Computed values

When corundum-type In2O3 ((11-20)-plane biaxial strain: +0.75%) is calculated with GGA-PBEsol (remark: doubtful), the static dielectric constant ε_0 is 13.
When CdZnSSe [Pmm2] is calculated with r²SCAN, the static dielectric constant ε_0 is 10.
When Sm2Mo2O7 [I4_1/a] is calculated with r2SCAN+U and HSE06, the static dielectric constant ε_0 is 27.
We ran GGA-PBEsol on Rb3Br2Cl [Cmcm] and found that its static dielectric constant ε_0 is 6.
We ran GGA-PBEsol on Mg3ZnSe4 [P-43m] (at 10 GPa) and found that its static dielectric constant ε_0 is 7.
When SrAg2TiS4 [I222] is calculated with r²SCAN, the static dielectric constant ε_0 is 17.
We ran GGA-PBEsol on RbAg2AuSe2 [C2/m] and found that its static dielectric constant ε_0 is 9.
When β-HfMo2O8 [C2/c] ((001)-plane biaxial strain: +1%) is calculated with r²SCAN, the static dielectric constant ε_0 is 13.
When AgMnO2 [C2/m] is calculated with r2SCAN+U and HSE06, the static dielectric constant ε_0 is 10.
When NaLiB2N2H10 [P-1] is calculated with r²SCAN, the static dielectric constant ε_0 is 5.
When MgHfN2 [Pnma] is calculated with r²SCAN, the static dielectric constant ε_0 is 19.
We ran r2SCAN and r2SCAN+rVV10 on Sr3In2P4 [Pnnm] and found that its static dielectric constant ε_0 is 16.